Crystal	Symmetry	Functional	Remark	Magnetic moment [μB/formula unit]
FeCo	R-3m, #166	r2SCAN+rVV10	-	4.61
Pt6Rh29Ta5	P-6m2, #187	DFT-PBEsol	-	0.00
VZrHf2Se8	P-3m1, #164	PBE+D3(BJ)	another spin order may be lower	1.09
NbTh2N3	Immm, #71	DFT-r2SCAN	-	0.00
Cs2Cu2P6O18·8H2O	P-1, #2	r2SCAN+U	-	1.00
WTi2O6	P-31m, #162	r2SCAN+U+rVV10	-	2.00
Zn3Ni4Si	P4/mmm, #123	DFT-r2SCAN	-	0.00
BiTlCs2	Fm-3m, #225	DFT-r2SCAN	-	0.00
BiNaK2O4	P2/c, #13	r2SCAN+rVV10	-	0.00
InMgPO4	R-3, #148	r2SCAN+rVV10	-	0.00
TcReTi	P3m1, #156	DFT-r2SCAN	-	0.00
CrPd4	I4/m	DFT-r2SCAN	-	0.00
FeRu3Sc4	I4/mmm, #139	r2SCAN+rVV10	other calculations of this phase find no net moment	2.38
CoSnP2O8	P21/m, #11	r2SCAN+U	-	0.00
PdNa2Sb2	Cmcm, #63	r2SCAN+rVV10	-	0.00
Cd4Te3Se	I-42m, #121	DFT-r2SCAN	-	0.00